Calculated properties

Within LDA, NbNi₂Al₃ (P4/mmm, tetragonal) (remark: doubtful: it includes the strain energy of another functional's geometry) is found to have a formation energy per atom of -0.6 eV atom⁻¹.

Mn₃O₂(BO₃) (Pbam, orthorhombic) was studied in r2SCAN+U, where its formation energy per atom equals -2.2 eV atom⁻¹.

CaAlSn (P63/mmc) was studied in r2SCAN, where its formation energy per atom equals -0.5 eV atom⁻¹.

Within r2SCAN, FeNi6Rh2 (C2/m) is found to have a formation energy per atom of 0.0 eV atom⁻¹.

Within PET-OMat-S (machine-learned potential), MgCu4Tl (F-43m) is found to have a formation energy per atom of 0.0 eV atom⁻¹.

Within r2SCAN+rVV10, Na₂Ge(OH)₆ (P-3, trigonal) is found to have a formation energy per atom of -1.5 eV atom⁻¹.

CdSnSbP (Cc) was studied in HSEsol, where its formation energy per atom equals -0.1 eV atom⁻¹.

Tb₃Rh₇Si₄ (C2/m, monoclinic) was studied in r2SCAN, where its formation energy per atom equals -1.1 eV atom⁻¹.

SrSnTe₂ (R-3m, rhombohedral) was studied in r2SCAN+rVV10, where its formation energy per atom equals -1.1 eV atom⁻¹.

NiAs-type MgS (P63/mmc) was studied in r2SCAN+rVV10 (remark: doubtful: it includes the strain energy of another functional's geometry), where its formation energy per atom equals -1.7 eV atom⁻¹. In the lab, MgS (Fm-3m) shows a formation enthalpy of -346 kJ/mol (298.15 K).

CoBr₂ (P-3m1, trigonal) was studied in r2SCAN+U+rVV10, where its formation energy per atom equals -0.7 eV atom⁻¹. Experiment gives it a formation enthalpy of -220.9 kJ/mol (C6, 298 K).

Within r2SCAN, Ba₂RuPdGa₆ (R-3m, rhombohedral) is found to have a formation energy per atom of -0.5 eV atom⁻¹.

Within r2SCAN, Sc₂Pd₄ZnIn (C2/m, monoclinic) (C2/m site ordering) is found to have a formation energy per atom of -0.8 eV atom⁻¹.

Within r2SCAN+rVV10, C₆H₆N₄O₃Pb (P2₁/c, monoclinic) is found to have a formation energy per atom of -0.3 eV atom⁻¹.

Within r2SCAN+rVV10, IrMoO₅ (P-1, triclinic) is found to have a formation energy per atom of -1.5 eV atom⁻¹.

Within PBEsol, Au₃ZnGa₃ (R3m, rhombohedral) is found to have a formation energy per atom of -0.2 eV atom⁻¹.

MoS₃ (Imma, orthorhombic) was studied in SCAN+rVV10, where its formation energy per atom equals -0.4 eV atom⁻¹. In experiments on MoS3 (phase not stated), the formation enthalpy is -61.2 kcal/mol (298 K).

Within r2SCAN+rVV10, L12 Fe₃Ge is found to have a formation energy per atom of -0.1 eV atom⁻¹.

Ti₅NbIr₆ (Immm, orthorhombic) was studied in MACE-MPA-0 (machine-learned potential), where its formation energy per atom equals -0.8 eV atom⁻¹.

BeThN2 (P21/m) was studied in SCAN, where its formation energy per atom equals -1.6 eV atom⁻¹.

Pd₂Si₃ (P6₃/mmc, hexagonal) was studied in r2SCAN, where its formation energy per atom equals -0.3 eV atom⁻¹.

VPd₁₅Bi₄ (P4/mmm, tetragonal) was studied in r2SCAN, where its formation energy per atom equals -0.2 eV atom⁻¹.

Within r2SCAN, Hf₄B₂Te (P6₃/mmc, hexagonal) is found to have a formation energy per atom of -0.6 eV atom⁻¹.

Within r2SCAN, Ca₂LaPd₉ (R-3m, rhombohedral) is found to have a formation energy per atom of -0.7 eV atom⁻¹.